DFT results

HfTaCo₄ intermetallic (P4/mmm) by r2SCAN → unit cell volume (6 atoms) 83.04 Å³
BaTl₂ intermetallic (P6₃/mmc) by r2SCAN+rVV10 → unit cell volume 201.4 Å³, number of atoms in the cell 6, volume per atom 33.56 Å³
Rb₂MoO₂S₂ (C2/c) by HSE06 → unit cell volume (Z = 4) 756.5 Å³, volume per atom 27.02 Å³
Y8Pd2Cu (C2/m) by r2SCAN → unit cell volume (22 atoms) 584.5 Å³
stephanite (Ag₅SbS₄) by optB86b-vdW → unit cell volume (Z = 4) 822.0 Å³
niobium molybdenum nitride NbMoN (P3m1) by PBEsol → unit cell volume (Z = 1) 38.32 Å³
samarium manganese boride SmMnB₄ (Pbam) by r2SCAN → unit cell volume 243.8 Å³, number of atoms in the cell 24
Bi2Sb2S3Te3 (Pm) by rev-vdW-DF2 → unit cell volume 299.4 Å³, number of atoms in the cell 10
ScAlTe3 (R-3) by SevenNet-l3i5 (machine-learned potential) → unit cell volume (hexagonal axes, Z = 6) 859.9 Å³
SmOI (R-3m) by r2SCAN+rVV10 → unit cell volume (hexagonal axes) 445.0 Å³, number of atoms in the cell 18, volume per atom 24.72 Å³
ZrBr₄ (zirconium tetrabromide) (P2/c) by HSE06+D3 → unit cell volume 349.1 Å³, number of formula units Z 2
In₅P₄As (I4̄) by r2SCAN → unit cell volume 525.2 Å³, number of formula units Z 2
calcium aluminum telluride CaAl₂Te₄ (I422) by r2SCAN+rVV10 → unit cell volume 440.3 Å³, number of atoms in the cell 14, volume per atom 31.45 Å³
Li₃Ni₃O₃F₅ (Cm) by r2SCAN+U → unit cell volume (28 atoms) 279.4 Å³
La₂IrAg intermetallic (R3m) by PET-OMat-S (machine-learned potential) → unit cell volume (hexagonal axes) 354.4 Å³, number of atoms in the cell 12, volume per atom 29.54 Å³
ZrAsTe (Immm) by r2SCAN+D4 → unit cell volume (Z = 4) 286.2 Å³